Computed values

compound & space group & method & result \\
\hline
LaMnHfO$_{5}$ & P2$_{1}$ & r2SCAN+U & volume of the unit cell (32 atoms) 424.3 Å³ \\
CuGaCl$_{4}$ & P$\bar{1}$ & rev-vdW-DF2 & conventional cell volume (12 atoms) 287.2 Å³ \\
Heusler Ni$_{2}$VGa & - & r2SCAN+D4 & unit cell volume (16 atoms) 187.5 Å³ \\
CsAgGe$_{2}$Cl$_{6}$ & P4/mmm & PBEsol & unit-cell volume 269.6 Å³; number of atoms in the cell 10 \\